{"compound": "Mn2Fe3Rh2Ni3", "space_group": "No. 123", "method": "PET-OMat-S (machine-learned potential)", "remark": "without LO-TO splitting", "highest Γ-point phonon frequency [cm⁻¹]": 271}
{"compound": "MgTiIrGa", "space_group": "F-43m", "method": "r²SCAN", "remark": "without LO-TO splitting", "highest Γ-point phonon frequency [cm⁻¹]": 341}
{"compound": "Hf3PdNi2", "space_group": "No. 123", "method": "MACE-MPA-0 (machine-learned potential)", "remark": "without LO-TO splitting", "highest Γ-point phonon frequency [cm⁻¹]": 126}
{"compound": "Bi4VTe7", "space_group": "No. 164", "method": "r2SCAN+rVV10", "remark": "without LO-TO splitting", "highest Γ-point phonon frequency [cm⁻¹]": 174}
{"compound": "PdAuAgSn", "space_group": "No. 119", "method": "r²SCAN", "remark": "without LO-TO splitting", "highest Γ-point phonon frequency [cm⁻¹]": 145}
{"compound": "Au5Sn", "space_group": "No. 155", "method": "vdW-DF-cx", "remark": "without LO-TO splitting", "highest Γ-point phonon frequency [cm⁻¹]": 157}
{"compound": "Ca4N2ClI", "space_group": "No. 166", "method": "r²SCAN", "remark": "without LO-TO splitting", "highest Γ-point phonon frequency [cm⁻¹]": 492}
{"compound": "Fe3Ge", "space_group": "Fm-3m", "system": "-1.2% uniaxial strain along [111]", "method": "HSE", "remark": "without LO-TO splitting", "highest Γ-point phonon frequency [cm⁻¹]": 283}
{"compound": "KAl(CO3)2", "space_group": "No. 148", "method": "r²SCAN", "remark": "without LO-TO splitting", "highest Γ-point phonon frequency [cm⁻¹]": 1452}
{"compound": "In2Ga3P3As2", "space_group": "No. 160", "system": "+0.5% (11-20) biaxial strain", "method": "MACE-MPA-0+D3(BJ) (machine-learned potential)", "remark": "without LO-TO splitting", "highest Γ-point phonon frequency [cm⁻¹]": 360}
{"compound": "Y2Co2Ga", "space_group": "No. 71", "method": "GGA-PBEsol", "remark": "without LO-TO splitting", "highest Γ-point phonon frequency [cm⁻¹]": 205}
{"compound": "Ba4Te3O", "space_group": "No. 221", "method": "HSE", "remark": "without LO-TO splitting", "highest Γ-point phonon frequency [cm⁻¹]": 129}